Calculated properties

Compound; Symmetry; Theory; Shear modulus of elasticity [GPa]; Young's modulus E [GPa]; Poisson ratio; Density [g/cm^3]; Bulk modulus under hydrostatic loading [GPa]; Elastic anisotropy index Aᵁ
orthorhombic HfSc3Sb4; Cmmm, no. 65; r²SCAN+rVV10; 46.9; 118; 0.26; 6.71; 80.2; 1.2
ZnSc5Se4; I4/m; r2SCAN; 50.7; 126; 0.24; 4.93; 80.7; 0.66